crystal; space group; method; unit cell volume [Å³]; number of atoms in the cell
gamma-copper(I) bromide; F4̄3m; PBEsol; 176.7; 8